r2SCAN predicts that RaSrCaFeO6 (space group F-43m, #216) (remark: another spin order may be lower) has a net moment of 4.0 μB/formula unit.
r²SCAN+rVV10 gives CaAuSb (space group F-43m) a net moment of 0.00 μB/formula unit.
r2SCAN predicts that Mo4CdPbB4 (space group I-42m, #121) has a net moment of 0.00 μB/formula unit.
r²SCAN+rVV10 predicts that quartz-type BPO4 (space group P3121) has a net moment of 0.00 μB/formula unit.